First-principles data

At the r²SCAN+D3(BJ) level, Cu2SnGeO6 (Pmm2) (-1.5% biaxial strain in the (001) plane) shows a longest Sn–neighbour distance in the first coordination sphere of 1.983 Å and a lattice strain Δd/d0 of the (001) planes of 1.137 %.